Computed values

AgP2 (silver diphosphide) (space group P2_1/c) | r2SCAN | bulk modulus K: 72 GPa
Bi2SrO6 (space group P-31m) | r2SCAN | bulk modulus K: 83 GPa
In6Ho11Si4 (space group I4/mmm) | r2SCAN | bulk modulus K: 73 GPa
Rh2MoV5 (space group Amm2) | r2SCAN | bulk modulus K: 208 GPa
RhErB4 (space group Pbam) | r2SCAN | bulk modulus K: 227 GPa
InHgK3TeS3 (space group P2_1/c) | r2SCAN | bulk modulus K: 19 GPa
RuW3 (space group Pm-3n) | r2SCAN | bulk modulus K: 320 GPa
AlAgCu2S4 (space group I-42m) | PET-OMAD-S (machine-learned potential) | bulk modulus K: 82 GPa
TiAuIn (space group F-43m) | r2SCAN | bulk modulus K: 118 GPa
SnCrAuS3 (space group Cmcm) | r2SCAN | bulk modulus K: 63 GPa
Ga3Nb4Ta (space group I4/mcm) | r2SCAN | bulk modulus K: 179 GPa
Mg3Y5 (space group P4/mmm) | r2SCAN | bulk modulus K: 43 GPa